ilmenite-type ZnGeO3, substitutional Al on the Ge site; r²SCAN with HSE06 band edges (remark: further charges may be stable); number of unpaired electrons in the 0 charge state 1; number of unpaired electrons in the -1 charge state 0.00
copper tin tungsten selenide Cu6SnWSe8 (space group No. 216), substitutional Fe on the Sn site; r²SCAN with HSE06 band edges (remark: further charges may be stable); number of unpaired electrons in the 0 charge state 4; number of unpaired electrons in the -1 charge state 5
yttrium aluminum nitride YAl7N8 (space group No. 8), substitutional Si on the Al site, Wyckoff position 4b at (0.25, 0.26, 0.51); r²SCAN with HSE06 band edges (remark: further charges may be stable); number of unpaired electrons in the +1 charge state 0.00; number of unpaired electrons in the 0 charge state 1
tungsten molybdenum selenide W2MoSe6 (space group No. 187), substitutional Nb on the W site; r²SCAN+rVV10 with HSE06 band edges; number of unpaired electrons in the 0 charge state 1; number of unpaired electrons in the -1 charge state 0.00